First-principles data

DFT-HSE06 run on bismuth manganese vanadium oxide BiMnVO5 (P-1), Bi 4f7/2 core level finished: binding energy E_B (E_VBM = 0) = 156.21 eV
DFT-r2SCAN run on silver metagermanate (Ag2GeO3) (P2_12_12_1), Ag 3d core level, reference: silver, in space group 225 finished: binding energy E_B (E_VBM = 0) = 367.08 eV, ΔBE = -1.22 eV, core-level shift excluding final-state screening = -2.35 eV, final-state screening contribution to the chemical shift = 1.13 eV
r²SCAN+U run on orthorhombic CaVO3 (Pnma), O 1s core level finished: binding energy E_B (E_VBM = 0) = 528.79 eV
DFT-HSE06 run on sulvanite-type Cu3TaS4 (P-43m), S 2p3/2 core level finished: binding energy E_B (E_VBM = 0) = 160.93 eV
DFT-HSE06 run on HgCdO2 (C2/m), O 1s core level finished: binding energy E_B (E_VBM = 0) = 526.99 eV
DFT-r2SCAN run on C2H3O7PU (P2_1/c), O 1s core level, reference: IrO2, in space group 136 finished: binding energy E_B (E_VBM = 0) = 529.47 eV, ΔBE = -0.53 eV, core-level shift excluding final-state screening = -3.01 eV, final-state screening contribution to the chemical shift = 2.49 eV
DFT-HSE06 run on Y3ScO6 (Ia-3), O 1s core level finished: binding energy E_B (E_VBM = 0) = 526.01 eV
DFT-r2SCAN run on barium pyrovanadate (Ba2V2O7) (P-1), Ba 3d core level, reference: barium, in space group 229 finished: binding energy E_B (E_VBM = 0) = 777.70 eV, ΔBE = -2.80 eV, core-level shift excluding final-state screening = -4.96 eV, final-state screening contribution to the chemical shift = 2.16 eV